HSE06 run on SmCdGa (space group P6̄2m, No. 189), holes finished: maximum PF/τ at 300 K = 2.7 ×10¹⁰ W/(m K² s), maximum PF/τ at 600 K = 5.5 ×10¹⁰ W/(m K² s), maximum PF/τ at 900 K = 6.2 ×10¹⁰ W/(m K² s)
r2SCAN with hybrid band edges run on amorphous Si2Ta2O9 on GaN (remark: a learned potential made the glass) finished: valence-edge offset (hole barrier) = 1.735 eV